Simulation summary

r²SCAN run on triclinic Cu2Mg7O9 (space group P-1) finished: largest spin moment within a sphere = 0.63 μB